DFT results

Crystal & Space group & Case & Method & Result \\
\hline
hexagonal Sc$_{3}$Ir$_{2}$PdAl$_{3}$ & P$\bar{6}$2m & - & r2SCAN meta-GGA & unscreened intraband plasma energy 4.09 eV; minimum Drude plasma frequency over polarization directions 2.74 eV; ħω of the lowest plasmon 15.08 eV; −ε$_{1}$/ε$_{2}$ at 633 nm 0.01; total solar absorptance of an opaque surface 39 %; light transmittance τ$_{v}$ of a 10 nm layer 22 % \\
ZnInGaO4 & Cmcm & In 3d5/2 core level & HSE06 hybrid DFT & binding energy E$_{B}$ (E$_{VBM}$ = 0) 439.61 eV \\